Simulation summary

With r2SCAN with HSE06 band edges, we obtain for a vacancy on the Na sublattice (VNa) in sodium tantalum oxide (NaTa3O8) (No. 72) (growth conditions most conducive to defect formation) an energy of formation for net charge +2 with the electron chemical potential at the VBM of 0.12 eV and an energy of formation for net charge -1 with the electron chemical potential at the VBM of 2.61 eV. With r2SCAN+D3(BJ), we obtain for SnGeSe4 (No. 82) (SL with (m, n) = (1, 1)) an optical transition energy (median) of 4.917 eV. Calculations on CoSi2(001)/Si(001) contact with a half-monolayer Co interface layer and Zr dopant on the interfacial Co site (at a coverage of 1.69 × 10¹⁴ atoms cm⁻²) with DFT (r2SCAN) (remark: another sort of site lies lower; the contact is strongly strained; a lone dopant may differ; an idealized interface; this method failed its lab check) yield a ΔE_seg (CoSi2 bulk → interface) of -2.17 eV. Calculations on CaMgFeTe3 (Pm) with DFT (r2SCAN) yield a volumetric mass density of 4.80 g cm⁻³, an E_compound − E_competing phases of 126 meV atom⁻¹ and a cohesive energy of 3.46 eV/atom. Calculations on MnPd9Pt2 (P4/mmm) with DFT (r2SCAN) yield a distance between the nearest manganese and palladium atoms of 2.75 Å, a d_NN(Pd–Pd) of 2.75 Å and a distance between the nearest palladium and platinum atoms of 2.75 Å. Calculations on AgAu3Zn6 (P21/m) with DFT (r2SCAN) yield an electronic density of states N(E_F) with SO coupling of 0.24 per eV per atom. With r2SCAN+U, we obtain for chromium molybdenum oxide (CrMoO3) (No. 148) (at a temperature of 600 K) a cubic anharmonic force as a percentage of the harmonic force at classical thermal displacements of 21, a percent of heat-carrying phonon scattering due to four-phonon processes of 4 and a coherence contribution to lattice thermal conductivity in percent of 2. With DFT (r2SCAN), we obtain for Ga occupying the Si site at the SiO2/Si(001) boundary, abrupt model (at a coverage of 1.69 × 10¹⁴ atoms cm⁻²) (remark: a nearly equal site gives another shift; energies inside the insulator are largely the cost of charging the slab; an idealized interface; this method failed its lab check) an interstitial energy in the SiO2 interior with respect to the main interface site of 1.99 eV. With r2SCAN+rVV10 shifted to the HSE06 gap, we obtain for indium gallium neptunium chloride (InGa2NpCl6) (No. 146) a long-wavelength index of refraction of 1.98, a high-frequency relative permittivity of 3.93, an index of refraction at 589 nm of 2.05, a long-wavelength birefringence of 0.045, a Δn(589 nm) of 0.063 and an Abbe coefficient of 21. With HSEsol, we obtain for matlockite-type BaClF (No. 129) a calculated band gap of 6.65 eV. Calculations on calcium silver germanide (CaAg6Ge2) (No. 123) with HSEsol+SOC yield a calculated band gap of 0.00 eV. Calculations on BaSrO4 (C2/m) (at 4 GPa) with GW (G₀W₀@HSE06) yield a reflectivity R(λ = 589 nm) of 8.464 %, an index of refraction at 589 nm of 1.821, an extinction coefficient k at 589 nm of 0.000, an index of refraction at 193 nm of 2.099 and an extinction coefficient k at 193 nm of 0.121. With DFT (r2SCAN), we obtain for Mg2SiSe4 (No. 62) (at a temperature of 300 K) a wavenumber below which vibrational modes carry 50% of the heat current of 46 cm⁻¹ and a wavenumber below which vibrational modes carry 90% of the heat current of 104 cm⁻¹. With DFT (r2SCAN), we obtain for Cu2TeSe (No. 160) a real part of the dielectric function at 633 nm of -5.8 and an absorptive part ε_2 of the complex permittivity for 633 nm light of 1.8. Calculations on mercury cadmium sulfide (HgCd2S3) (No. 9) with HSE06 with spin–orbit coupling yield a Seebeck coefficient α at 900 K without doping of -530 μV/K. Calculations on 6H-MoCr2Ba3O9 with r2SCAN+U and HSE06 yield a high-frequency relative permittivity of 5.26, a phonon contribution to the static permittivity of 14.1, an optical index n of 2.29, a double refraction of 0.073, a reflectance R (hν < E_g) of 0.154 and a clamped-ion polarisability of 27.6 Å³ per formula unit. With r2SCAN+rVV10 shifted to the HSE06 gap, we obtain for MgWO6Te (No. 146) an ordinary-ray index of refraction at a wavelength of 589 nm of 2.16 and a refractive index n_c at 589 nm of 1.94. With DFT (r2SCAN), we obtain for the (213) facet of chalcopyrite ZnGeP2 a specific surface energy of 1.00 J m⁻². Calculations on a film of MgTe2(110) on Ba2ZnAs2(010) with r2SCAN+rVV10 with HSE06 band edges yield a valence band offset of MgTe2 with respect to Ba2ZnAs2 of -0.52 eV and a conduction band offset of MgTe2 with respect to Ba2ZnAs2 of 0.11 eV. With DFT (r2SCAN), we obtain for TiSiO4 (F-43m) a self-trapped electron level depth of 1.84 eV, a stabilization energy due to electron self-trapping of 0.82 eV and a self-trapping energy E_ST of an electron polaron on a metal or metalloid atom of 0.82 eV. Calculations on an interstitial H atom (H_i) in scheelite-type NbDyO4 (growth conditions most conducive to defect formation) with r2SCAN with HSE06 band edges yield an energy of formation for net charge +1 with the electron chemical potential at the VBM of -1.79 eV, an energy of formation for net charge 0 with the electron chemical potential at the VBM of 2.52 eV and an energy of formation for net charge -1 with the electron chemical potential at the VBM of 6.28 eV. With DFT (r2SCAN), we obtain for lanthanum manganese palladium germanide (La2MnPd3Ge4) (No. 115) a calculated band gap of 0.00 eV. Calculations on tau-AlMn (No. 123) (at a temperature of 600 K) with DFT (r2SCAN) yield a cubic anharmonic force as a percentage of the harmonic force at classical thermal displacements of 21, a percent of heat-carrying phonon scattering due to four-phonon processes of 15 and a coherence contribution to lattice thermal conductivity in percent of 1. With DFT (r2SCAN), we obtain for Zr2PtGa2 intermetallic (No. 127) an ε_2 at 0.5 eV excluding the intraband (Drude) term of 18, an ε_2 at 0.75 eV excluding the intraband (Drude) term of 22, an ε_2 at 1 eV excluding the intraband (Drude) term of 26, an ε_2 at 1.25 eV excluding the intraband (Drude) term of 26, an ε_2 at 1.5 eV excluding the intraband (Drude) term of 26 and an ε_2 at 2 eV excluding the intraband (Drude) term of 20. With HSEsol, we obtain for dimorphite (As4S3) a calculated band gap of 2.78 eV. Calculations on indium tin bromide (In2Sn3Br8) (No. 12) with r2SCAN+rVV10 shifted to the HSE06 gap yield a long-wavelength index of refraction of 2.35, a high-frequency relative permittivity of 5.51, an index of refraction at 589 nm of 2.61, a long-wavelength birefringence of 0.164, a Δn(589 nm) of 0.246 and a direct absorption edge (α = 1 μm⁻¹) of 2.30 eV. With DFT (r2SCAN), we obtain for IrB (P63/mmc) an electronic density of states at the Fermi level N(E_F) of 0.14 per eV per atom. Calculations on yttrium gallium sulfide (Y5GaS4) (No. 87) with DFT (r2SCAN) (remark: metallic, and in good metals electrons carry most of the heat) yield an electronic contribution to the thermal conductivity at 300 K (Wiedemann–Franz law) of 28 W/(m K), a B/G ratio of 1.53, a speed of longitudinal sound waves of 5.77 km s⁻¹, a speed of sound (transverse waves) of 3.41 km s⁻¹, an average sound velocity of 3.77 km s⁻¹, a Θ_D of 400 K and a minimum lattice thermal conductivity of 0.89 W/(m K). Calculations on Si on B's site in cubic BAs (F-43m) (in the growth that favours it most) with r2SCAN with HSE06 band edges (remark: further charges may be stable) yield a formation energy ΔE_f with the Fermi level at the center of the bandgap of 1.83 eV. With r2SCAN+U, we obtain for lanthanum vanadium oxide (La5V2O12) (No. 5) an E above hull of 26 meV atom⁻¹ and a volumetric mass density of 5.73 g cm⁻³. With r2SCAN0, we obtain for lithium ruthenium bromide (LiRuBr4) (No. 82) (remark: doubtful: a missing or small moment may come from starting with too little spin, or none) a calculated band gap of 2.68 eV. With DFT (r2SCAN), we obtain for Mo2Ir3Co3 intermetallic (No. 187) a V/N of 13.3 Å3/atom.